Calculated properties

Calculations on Bi₁₀Ba₈O₂₇ (R-3) with r2SCAN yield a states at the Fermi level of 0.062 per eV per atom.